Calculated properties

When Sr2Bi2Se5 [P-3m1, No. 164] is calculated with diffusion Monte Carlo on cohesion (with LDA's fixed nodes), the cohesive energy by diffusion Monte Carlo is 3.57 eV per atom.
When Y2Zr2O2N2I3F [Pmmn] is calculated with diffusion Monte Carlo on cohesion (with LDA's fixed nodes), the cohesive energy by diffusion Monte Carlo is 5.99 eV per atom.